First-principles data

AlLa₈ in I4/mmm
functional: r2SCAN meta-GGA
unscreened plasma frequency: 3.35 eV
rms Fermi velocity ⟨v_F²⟩^(1/2): 3.47 ×10⁵ m/s
ρ_0 × λ: 15.9 ×10⁻¹⁶ Ω m²
ω_p,min: 3.07 eV
largest principal plasma frequency: 3.85 eV
ρλ product along the best axis: 12.0 ×10⁻¹⁶ Ω m²

Ba₃IrZn in P2₁/m
functional: r²SCAN+rVV10
unscreened plasma frequency: 2.01 eV
rms Fermi velocity ⟨v_F²⟩^(1/2): 2.94 ×10⁵ m/s
ρ_0 × λ: 38.7 ×10⁻¹⁶ Ω m²
ω_p,min: 1.84 eV
largest principal plasma frequency: 2.24 eV
ρλ product along the best axis: 33.2 ×10⁻¹⁶ Ω m²

AlNiRhSc in F4̄3m
functional: r2SCAN meta-GGA
unscreened plasma frequency: 5.39 eV
rms Fermi velocity ⟨v_F²⟩^(1/2): 4.95 ×10⁵ m/s
ρ_0 × λ: 8.91 ×10⁻¹⁶ Ω m²

Ag₂Ba₅Zn in I4/mcm
functional: r2SCAN meta-GGA
unscreened plasma frequency: 1.66 eV
rms Fermi velocity ⟨v_F²⟩^(1/2): 2.53 ×10⁵ m/s
ρ_0 × λ: 49.0 ×10⁻¹⁶ Ω m²
ω_p,min: 1.56 eV
largest principal plasma frequency: 1.71 eV
ρλ product along the best axis: 46.7 ×10⁻¹⁶ Ω m²

Zr3Ir2Zn in P4/mmm
functional: r2SCAN meta-GGA
unscreened plasma frequency: 4.86 eV
rms Fermi velocity ⟨v_F²⟩^(1/2): 5.11 ×10⁵ m/s
ρ_0 × λ: 11.1 ×10⁻¹⁶ Ω m²
ω_p,min: 3.35 eV
largest principal plasma frequency: 5.47 eV
ρλ product along the best axis: 8.86 ×10⁻¹⁶ Ω m²

BiAlS in C2/m
functional: r²SCAN+rVV10
unscreened plasma frequency: 3.89 eV
rms Fermi velocity ⟨v_F²⟩^(1/2): 14.7 ×10⁵ m/s
ρ_0 × λ: 47.6 ×10⁻¹⁶ Ω m²
ω_p,min: 0.18 eV
largest principal plasma frequency: 6.72 eV
ρλ product along the best axis: 15.9 ×10⁻¹⁶ Ω m²

Ba₃OSn in Imma
functional: r²SCAN+rVV10
unscreened plasma frequency: 0.47 eV
rms Fermi velocity ⟨v_F²⟩^(1/2): 3.99 ×10⁵ m/s
ρ_0 × λ: 955 ×10⁻¹⁶ Ω m²
ω_p,min: 0.46 eV
largest principal plasma frequency: 0.48 eV
ρλ product along the best axis: 923 ×10⁻¹⁶ Ω m²

AlCoCrIr in F4̄3m
functional: r2SCAN meta-GGA
unscreened plasma frequency: 2.28 eV
rms Fermi velocity ⟨v_F²⟩^(1/2): 2.83 ×10⁵ m/s
ρ_0 × λ: 28.7 ×10⁻¹⁶ Ω m²
current spin polarisation P: 100 %

GaRu₂Sc₄Zn in R3̄m
functional: r2SCAN meta-GGA
unscreened plasma frequency: 4.30 eV
rms Fermi velocity ⟨v_F²⟩^(1/2): 4.70 ×10⁵ m/s
ρ_0 × λ: 13.2 ×10⁻¹⁶ Ω m²
ω_p,min: 4.29 eV
largest principal plasma frequency: 4.32 eV
ρλ product along the best axis: 13.2 ×10⁻¹⁶ Ω m²

Ca₄GeSb in C2/c
functional: r2SCAN meta-GGA
unscreened plasma frequency: 2.06 eV
rms Fermi velocity ⟨v_F²⟩^(1/2): 4.85 ×10⁵ m/s
ρ_0 × λ: 66.4 ×10⁻¹⁶ Ω m²
ω_p,min: 0.47 eV
largest principal plasma frequency: 3.47 eV
ρλ product along the best axis: 24.9 ×10⁻¹⁶ Ω m²

Ni₃Sc₂Ti in Immm
functional: r2SCAN meta-GGA
unscreened plasma frequency: 3.65 eV
rms Fermi velocity ⟨v_F²⟩^(1/2): 3.81 ×10⁵ m/s
ρ_0 × λ: 14.9 ×10⁻¹⁶ Ω m²
ω_p,min: 1.98 eV
largest principal plasma frequency: 4.69 eV
ρλ product along the best axis: 9.85 ×10⁻¹⁶ Ω m²

ZrTaIr2 in Amm2
functional: r2SCAN meta-GGA
unscreened plasma frequency: 4.35 eV
rms Fermi velocity ⟨v_F²⟩^(1/2): 4.74 ×10⁵ m/s
ρ_0 × λ: 13.3 ×10⁻¹⁶ Ω m²
ω_p,min: 2.98 eV
largest principal plasma frequency: 5.34 eV
ρλ product along the best axis: 9.22 ×10⁻¹⁶ Ω m²

Co₆NiPt₅ in Immm
functional: r2SCAN meta-GGA
unscreened plasma frequency: 5.57 eV
rms Fermi velocity ⟨v_F²⟩^(1/2): 4.93 ×10⁵ m/s
ρ_0 × λ: 10.2 ×10⁻¹⁶ Ω m²
ω_p,min: 5.45 eV
largest principal plasma frequency: 5.75 eV
ρλ product along the best axis: 9.43 ×10⁻¹⁶ Ω m²

Ag₃Cl₂F₆Pu in C2/m
functional: r²SCAN+U
unscreened plasma frequency: 0.34 eV
rms Fermi velocity ⟨v_F²⟩^(1/2): 0.67 ×10⁵ m/s
ρ_0 × λ: 416 ×10⁻¹⁶ Ω m²
ω_p,min: 0.23 eV
largest principal plasma frequency: 0.41 eV
ρλ product along the best axis: 325 ×10⁻¹⁶ Ω m²

Ni₃Pt in P4/mmm
functional: r2SCAN meta-GGA
unscreened plasma frequency: 6.92 eV
rms Fermi velocity ⟨v_F²⟩^(1/2): 4.03 ×10⁵ m/s
ρ_0 × λ: 5.28 ×10⁻¹⁶ Ω m²
ω_p,min: 6.33 eV
largest principal plasma frequency: 7.19 eV
ρλ product along the best axis: 4.86 ×10⁻¹⁶ Ω m²

Cu₄IrZn₄ in I4/mmm
functional: r2SCAN meta-GGA
unscreened plasma frequency: 5.80 eV
rms Fermi velocity ⟨v_F²⟩^(1/2): 6.95 ×10⁵ m/s
ρ_0 × λ: 11.1 ×10⁻¹⁶ Ω m²
ω_p,min: 5.10 eV
largest principal plasma frequency: 7.00 eV
ρλ product along the best axis: 8.14 ×10⁻¹⁶ Ω m²

Ga₉Ir₃Zr₂ in Cmcm
functional: r2SCAN meta-GGA
unscreened plasma frequency: 1.47 eV
rms Fermi velocity ⟨v_F²⟩^(1/2): 3.09 ×10⁵ m/s
ρ_0 × λ: 82.0 ×10⁻¹⁶ Ω m²
ω_p,min: 1.37 eV
largest principal plasma frequency: 1.60 eV
ρλ product along the best axis: 69.3 ×10⁻¹⁶ Ω m²

Pd₆ScZn₃ in P2₁/m
functional: r2SCAN meta-GGA
unscreened plasma frequency: 3.64 eV
rms Fermi velocity ⟨v_F²⟩^(1/2): 5.42 ×10⁵ m/s
ρ_0 × λ: 21.3 ×10⁻¹⁶ Ω m²
ω_p,min: 2.83 eV
largest principal plasma frequency: 4.05 eV
ρλ product along the best axis: 18.1 ×10⁻¹⁶ Ω m²

Ti3Sb in Pm-3n
functional: r2SCAN meta-GGA
unscreened plasma frequency: 2.90 eV
rms Fermi velocity ⟨v_F²⟩^(1/2): 3.18 ×10⁵ m/s
ρ_0 × λ: 19.6 ×10⁻¹⁶ Ω m²
current spin polarisation P: 15 %

AlGa₂Mg₂ in P4/mbm
functional: r2SCAN meta-GGA
unscreened plasma frequency: 7.27 eV
rms Fermi velocity ⟨v_F²⟩^(1/2): 10.7 ×10⁵ m/s
ρ_0 × λ: 10.4 ×10⁻¹⁶ Ω m²
ω_p,min: 7.03 eV
largest principal plasma frequency: 7.71 eV
ρλ product along the best axis: 9.80 ×10⁻¹⁶ Ω m²

CaO₂SbU in I4mm
functional: r2SCAN meta-GGA
unscreened plasma frequency: 2.49 eV
rms Fermi velocity ⟨v_F²⟩^(1/2): 3.99 ×10⁵ m/s
ρ_0 × λ: 35.4 ×10⁻¹⁶ Ω m²
ω_p,min: 0.22 eV
largest principal plasma frequency: 3.05 eV
ρλ product along the best axis: 23.7 ×10⁻¹⁶ Ω m²

CePaTe₄ in Imm2
functional: r²SCAN+rVV10
unscreened plasma frequency: 2.60 eV
rms Fermi velocity ⟨v_F²⟩^(1/2): 6.18 ×10⁵ m/s
ρ_0 × λ: 54.5 ×10⁻¹⁶ Ω m²
ω_p,min: 0.28 eV
largest principal plasma frequency: 4.45 eV
ρλ product along the best axis: 19.6 ×10⁻¹⁶ Ω m²

AgHfTiZr in P4mm
functional: r2SCAN meta-GGA
unscreened plasma frequency: 2.78 eV
rms Fermi velocity ⟨v_F²⟩^(1/2): 2.95 ×10⁵ m/s
ρ_0 × λ: 21.2 ×10⁻¹⁶ Ω m²
ω_p,min: 2.24 eV
largest principal plasma frequency: 3.01 eV
ρλ product along the best axis: 18.4 ×10⁻¹⁶ Ω m²

Al₂SnY₅ in I4/mcm
functional: r2SCAN meta-GGA
unscreened plasma frequency: 1.75 eV
rms Fermi velocity ⟨v_F²⟩^(1/2): 2.34 ×10⁵ m/s
ρ_0 × λ: 39.9 ×10⁻¹⁶ Ω m²
ω_p,min: 1.51 eV
largest principal plasma frequency: 1.86 eV
ρλ product along the best axis: 35.6 ×10⁻¹⁶ Ω m²